* HfGeO4 (I-4): r2SCAN conventional cell volume (Z = 20) 1246 Å³